{"formula": "monoclinic Ag2Zn3Al7", "sg": "P2/m", "xc": "r2SCAN meta-GGA", "G [GPa]": 26.7, "elastic modulus [GPa]": 72.0, "ν": 0.35, "mass density [g/cc]": 4.99, "bulk modulus of elasticity [GPa]": 78.2, "A^U": 0.82}